When orthorhombic Hf2Co7 in #69 is calculated with r²SCAN, the (ρλ)_max (worst transport axis) is 20.0 ×10⁻¹⁶ Ω m² and the spin polarization of the current is 37 %. We ran r²SCAN on cinnabar (HgS) in #154 and found that its (∂E_g/∂T)_V at room temperature is -0.82 meV/K, its explicit (electron-phonon) part of the zero-point shift of E_g is -113 meV and its constant-volume vibrational band-gap renormalisation at room temperature is -307 meV. When orthorhombic H3InNF3 in #39 is calculated with PBEsol+D3(BJ), the enthalpy of formation is -1.64 eV per atom. We ran r²SCAN + spin-orbit coupling on CB electrons in hexagonal WSe2 in #186 (remark: The undoped crystal's own electrons and holes change the coefficient by 10 μV/K or more up to 10¹⁸ per cm³ at 900 K, and the second set's often at heavier doping and lower temperature too. Those values hang on the gap, and on giving electrons and holes the same relaxation time. r2SCAN usually makes a gap too narrow. HSE06 gives these bands a gap of 1.46 eV) and found that its 900 K Seebeck coefficient when doped to 1e+18 carriers per cubic centimeter is -682 uV/K, its 900 K Seebeck coefficient when doped to 1e+19 carriers per cubic centimeter is -541 uV/K, its 900 K Seebeck coefficient when doped to 1e+20 carriers per cubic centimeter is -346 uV/K and its 900 K Seebeck coefficient when doped to 1e+21 carriers per cubic centimeter is -169 uV/K. When orthorhombic AuAsS in #29 is calculated with r²SCAN + spin-orbit coupling (remark: The undoped crystal's own electrons and holes change the coefficient by 10 μV/K or more up to 10¹⁸ per cm³ at 600 K and up to 10¹⁹ at 900 K, and the second set's often at heavier doping and lower temperature too. Those values hang on the gap, and on giving electrons and holes the same relaxation time. r2SCAN usually makes a gap too narrow. HSE06 gives these bands a gap of 0.84 eV), the S_a (undoped, 300 K) is 417 uV/K, the S_a (undoped, 600 K) is 333 uV/K, the S_a (undoped, 900 K) is 311 uV/K, the Seebeck coefficient S_b of the undoped material at room temperature is -458 uV/K, the Seebeck coefficient S_b of the undoped material at 600 K is -288 uV/K and the Seebeck coefficient S_b of the undoped material at 900 K is -254 uV/K. When hexagonal SrMgPF in #186 is calculated with r²SCAN, the total magnetic moment per atom is 0.00 μ_B/atom. We ran r²SCAN on fluorite-type PtGa2 in Fm-3m and found that its modulus of rigidity is 23.4 GPa, its Young's modulus is 66.3 GPa, its Poisson ratio (ν) is 0.42, its mass per unit volume is 10.6 g/cc, its bulk modulus is 135 GPa and its universal anisotropy index A^U is 0.56. When TiSeS in Imma (1 + 1 superlattice) is calculated with r²SCAN, the calculated electronic band gap is 0.00 eV.